## InSnF5 (space group Immm)
vdW-DF results
cell volume V (Z = 2): 312.2 Å³

## InAlSbAs (space group P3m1)
DFT (PBE) results
conventional cell volume: 119.2 Å³
number of formula units Z: 1

## OsGa2 (space group Fddd)
PET-MAD-S 1.6 (machine-learned potential) results
conventional cell volume (Z = 8): 337.8 Å³

## Li₂BaBiP (space group I4mm)
PET-MAD-S 1.6 (machine-learned potential) results
volume of the unit cell (Z = 2): 244.1 Å³

## SrMnNiP₂ (space group P4/nmm)
DFT (r2SCAN) results
unit cell volume: 182.7 Å³
number of atoms in the cell: 10
volume per atom: 18.27 Å³

## C15 HfNi₂ (space group Fd3̄m)
DFT (r2SCAN) results
unit cell volume: 323.5 Å³
number of formula units Z: 8
volume per atom: 13.48 Å³

## Hf₂C (space group P3̄m1)
DFT (PBEsol) results
conventional cell volume (3 atoms): 48.19 Å³
volume per atom: 16.06 Å³

## Ag₂AlSn₃Ge₃ (space group P6₃/mmc)
DFT (r2SCAN) results
unit cell volume: 408.8 Å³
number of atoms in the cell: 18

## LaTaN₂O (space group Fmmm)
DFT (PBEsol) results
unit cell volume (40 atoms): 516.9 Å³

## FeRh₃Ga₂ (space group P4/mmm)
PET-OMat-S (machine-learned potential) results
cell volume V (6 atoms): 82.98 Å³

## Pb2OF2 (space group P42/nmc)
DFT (r2SCAN) results
unit-cell volume: 384.8 Å³
number of atoms in the cell: 20

## MgZn₂S₂Te (space group Imm2)
hybrid DFT (HSE06) results
unit cell volume: 285.9 Å³
number of formula units Z: 2

## NbSi₂ (space group P2₁/m)
MACE-MPA-0 (machine-learned potential) results
cell volume: 89.49 Å³
number of atoms in the cell: 6
volume per atom: 14.92 Å³

## IrGaSn (space group F4̄3m)
DFT (PBEsol) results
unit cell volume (12 atoms): 229.4 Å³

## Ir₃Si₂ (space group P3̄m1)
DFT (r2SCAN) results
cell volume V (5 atoms): 70.55 Å³
volume per atom: 14.11 Å³

## LaCo₂As₂ (space group I4/mmm)
DFT (r2SCAN) results
conventional cell volume: 172.6 Å³
number of formula units Z: 2
volume per atom: 17.26 Å³

## CaAg₈Al₇Te₁₆ (space group I4̄)
HSEsol results
cell volume: 1951 Å³
number of atoms in the cell: 64

## La₃MnGaS₇ (space group P6₃)
DFT (r2SCAN) results
cell volume V (24 atoms): 553.7 Å³

## Li₂Al (space group Cmcm)
hybrid DFT (HSE06) results
conventional cell volume: 196.9 Å³
number of formula units Z: 4

## Ba₂TiMoS₆ (space group P3̄m1)
MACE-MPA-0 (machine-learned potential) results
unit-cell volume: 231.5 Å³
number of formula units Z: 1
volume per atom: 23.15 Å³

## C₁₁H₉O₁₀ (space group P3̄)
PBE0 results
conventional cell volume (60 atoms): 818.4 Å³

## Pb₅Sn₂Te₇ (space group Immm)
GFN1-xTB (tight binding) results
volume of the conventional unit cell (Z = 2): 801.1 Å³

## Ga2O3 (space group Pbcn)
optB88-vdW results
unit cell volume (20 atoms): 194.2 Å³

## Sc₃InN₄ (space group Pmmm)
PET-OMAD-S (machine-learned potential) results
unit cell volume: 184.1 Å³
number of formula units Z: 2

## LiAgSn₂Te₂F₂ (space group P4̄m2)
DFT (PBEsol) results
volume of the unit cell: 166.2 Å³
number of formula units Z: 1
volume per atom: 20.78 Å³

## Ag2SiO5 (space group P2)
DFT (r2SCAN) results
conventional cell volume: 1191 Å³
number of atoms in the cell: 80

## LaZrNi₁₀ (space group Pmmm)
DFT (r2SCAN) results
cell volume V (12 atoms): 158.9 Å³
volume per atom: 13.24 Å³

## YCuS2 (space group P3m1)
DFT (LDA) results
unit cell volume (Z = 1): 75.62 Å³

## MgZn₅N₄ (space group C2)
hybrid DFT (HSE06) results
cell volume V: 227.8 Å³
number of atoms in the cell: 20

## Ti₅MnSb₂ (space group I4/mcm)
DFT (r2SCAN) results
unit-cell volume: 565.8 Å³
number of atoms in the cell: 32

## InS (space group Pnnm)
DFT (PBE) results
unit cell volume (8 atoms): 208.8 Å³
volume per atom: 26.10 Å³

## PtCu₂ (space group Fd3̄m)
EAM (force field) results
unit cell volume (24 atoms): 293.8 Å³
volume per atom: 12.24 Å³